{"compound": "Rh2Ni5Cr2", "space_group": "C2/m", "method": "r2SCAN", "energy above hull (E_hull) [meV/atom]": 86, "cohesion energy [eV atom⁻¹]": 4.55, "D(E_F) [per eV per atom]": 1.10, "γ_band [mJ/(mol K²)]": 23.40, "density [g/cm^3]": 9.45}
{"compound": "Np2Rb3CsTe6", "space_group": "C2/m", "method": "r2SCAN+rVV10", "energy above hull (E_hull) [meV/atom]": 93, "cohesion energy [eV atom⁻¹]": 3.56, "D(E_F) [per eV per atom]": 0.19, "γ_band [mJ/(mol K²)]": 5.5, "density [g/cm^3]": 5.43, "formation energy per atom including spin-orbit coupling [eV atom⁻¹]": -1.204}
{"compound": "MnTi5Sb2", "space_group": "I4/mcm", "method": "r2SCAN", "energy above hull (E_hull) [meV/atom]": 4, "cohesion energy [eV atom⁻¹]": 4.41, "D(E_F) [per eV per atom]": 0.93, "γ_band [mJ/(mol K²)]": 17.44, "density [g/cm^3]": 6.31, "formation energy per atom including spin-orbit coupling [eV atom⁻¹]": -0.444}
{"compound": "PdZrGe2", "space_group": "P4/nmm", "method": "PBEsol+DMFT", "electronic specific heat coefficient [mJ/(mol K²)]": 5.848}
{"compound": "Ba6Si2I3Br", "space_group": "C2/m", "method": "r2SCAN+rVV10", "energy above hull (E_hull) [meV/atom]": 33, "cohesion energy [eV atom⁻¹]": 3.76, "D(E_F) [per eV per atom]": 0.15, "γ_band [mJ/(mol K²)]": 4.3, "density [g/cm^3]": 4.40, "formation energy per atom including spin-orbit coupling [eV atom⁻¹]": -1.350}
{"compound": "spinel In2ZnO4", "method": "r2SCAN", "vibrational contribution to the entropy at 50 K [J/(mol K)]": 9.8, "vibrational contribution to the entropy at 100 K [J/(mol K)]": 36.4, "vibrational contribution to the entropy at 200 K [J/(mol K)]": 95.9, "vibrational contribution to the entropy at 298 K [J/(mol K)]": 146.3, "vibrational contribution to the entropy at 600 K [J/(mol K)]": 254.1, "vibrational contribution to the entropy at 1000 K [J/(mol K)]": 340.2}
{"compound": "GeSiO4", "space_group": "P3121", "method": "r2SCAN", "volume V at T = 300 K [Å^3/atom]": 13.20, "crystal density (300 K) [g/cm^3]": 3.45, "static-lattice bulk modulus [GPa]": 42, "volumetric elastic modulus at 0 K [GPa]": 41, "volumetric elastic modulus at 300 K [GPa]": 41, "Cp at 300 K [J/(mol K)]": 96.6}
{"compound": "GaInPt", "space_group": "Pnma", "method": "r2SCAN", "energy above hull (E_hull) [meV/atom]": 38, "cohesion energy [eV atom⁻¹]": 4.22, "D(E_F) [per eV per atom]": 0.38, "γ_band [mJ/(mol K²)]": 2.67, "density [g/cm^3]": 10.66, "formation energy per atom including spin-orbit coupling [eV atom⁻¹]": -0.567}
{"compound": "FeRe7", "space_group": "Fm-3m", "method": "PBEsol+DMFT", "electronic specific heat coefficient [mJ/(mol K²)]": 19.448}
{"compound": "BaNiGa2", "space_group": "R-3m", "method": "PBEsol+DMFT", "electronic specific heat coefficient [mJ/(mol K²)]": 6.972}
{"compound": "TaNb2TiC4", "space_group": "P2/m", "method": "PBEsol+DMFT", "electronic specific heat coefficient [mJ/(mol K²)]": 7.840}
{"compound": "AuBa3P", "space_group": "P21/m", "method": "r2SCAN+rVV10", "energy above hull (E_hull) [meV/atom]": 105, "cohesion energy [eV atom⁻¹]": 3.65, "D(E_F) [per eV per atom]": 0.58, "γ_band [mJ/(mol K²)]": 6.85, "density [g/cm^3]": 4.88, "formation energy per atom including spin-orbit coupling [eV atom⁻¹]": -0.831}